DFT results

compound  space group  functional  result
KCu(HSeO3)2Br  P2/c  r2SCAN+U  distance to the convex hull 0.0 meV atom⁻¹; ρ_calc 3.72 g/cm^3
monoclinic NaAlW₂O₈ (sodium aluminum tungstate)  C2/c  r²SCAN  distance to the convex hull 20 meV atom⁻¹; cohesive energy per atom 6.13 eV atom⁻¹; ρ_calc 5.40 g/cm^3; formation enthalpy with spin-orbit coupling -2.513 eV atom⁻¹
tetragonal ordered TiFeRhGa₀.₅Al₀.₅  P-4m2  r²SCAN  distance to the convex hull 30 meV atom⁻¹; cohesive energy per atom 5.16 eV atom⁻¹; ρ_calc 8.14 g/cm^3
trigonal F₆HfLiTl  P-31c  r²SCAN  distance to the convex hull 37 meV atom⁻¹; cohesive energy per atom 5.11 eV atom⁻¹; ρ_calc 5.48 g/cm^3; formation enthalpy with spin-orbit coupling -3.382 eV atom⁻¹
triclinic CoO₉Se₃Sr₂  P-1  r2SCAN+U  distance to the convex hull 0.0 meV atom⁻¹; ρ_calc 4.49 g/cm^3
Ba3As2P4O16  C2/c  r²SCAN  distance to the convex hull 0.0 meV atom⁻¹; cohesive energy per atom 5.40 eV atom⁻¹; ρ_calc 4.16 g/cm^3
monoclinic C₃H₈BrNPd  P2₁/c  r2SCAN+rVV10  distance to the convex hull 161 meV atom⁻¹; cohesive energy per atom 3.94 eV atom⁻¹; ρ_calc 2.73 g/cm^3
monoclinic ordered TlBr₀.₄Cl₀.₆  C2/m  r2SCAN+rVV10  distance to the convex hull 47 meV atom⁻¹; cohesive energy per atom 2.93 eV atom⁻¹; ρ_calc 6.41 g/cm^3; formation enthalpy with spin-orbit coupling -0.978 eV atom⁻¹